Calculated properties

At the HSE06 hybrid DFT level, ScMnFeCoC (Pmmm) (remark: another spin order may be lower) shows a net moment of 6.31 μB per formula unit.